DFT results

Q: What does r2SCAN give for tetragonal AlInCu2Te4 (space group I-4, #82)?
A: The me* is 0.11 m0.

Task: estimate the r2SCAN result for monoclinic Mg2SiGeO6 (space group C2/m, #12).
Answer: me* 0.38 m0

Task: estimate the PBEsol result for tetragonal PbSr4TeSe4 (space group I4/m, #87).
Answer: me* 0.41 m0

Task: estimate the HSE06 result for cubic PdSrF6 (space group Fm-3m, #225) (remark: doubtful).
Answer: me* 1.62 m0

Task: estimate the PBEsol result for rhombohedral MgHg2PbTe4 (space group R3m, #160) (remark: doubtful: the gap is so narrow that the bands may be inverted).
Answer: me* 0.07 m0

Q: What does r2SCAN give for tetragonal lithium indium disulfide (space group I4/mcm, #140)?
A: The me* is 0.30 m0.

Task: estimate the r²SCAN+rVV10 result for monoclinic SnGeSe2 (space group P21/m, #11).
Answer: me* 0.34 m0

Q: What does WC give for Mg2Zn3S2Te3 (space group R3m)?
A: The me* is 0.18 m0.

Task: estimate the HISS result for a sheet of SrPb2O2Cl2 (space group C2/m) (1 layer).
Answer: me* 0.49 m0

Task: estimate the r²SCAN+U result for orthorhombic Fe2Sr2O5 (space group Fmmm, #69).
Answer: me* 2.20 m0

Task: estimate the r²SCAN+rVV10 result for orthorhombic trimagnesium diantimonide (space group Fdd2, #43).
Answer: me* 0.42 m0

Task: estimate the SOGGA result for monoclinic I2Br (space group C2, #5) (uniaxial ε_[100] = +1%, ε⊥ = 0).
Answer: me* 0.72 m0

Q: What does HSE06 with spin-orbit coupling where it matters, over all directions give for stannite CdCu2SiTe4?
A: The me* is 0.25 m0.

Q: What does MS0 give for orthorhombic Ga2PbTe4 (space group Cccm, #66)?
A: The me* is 0.25 m0.

Task: estimate the r2SCAN result for monoclinic PuP5 (space group P21/m, #11).
Answer: me* 1.50 m0

Task: estimate the r²SCAN+rVV10 result for orthorhombic UPr2Se5 (space group Pnma, #62).
Answer: me* 1.40 m0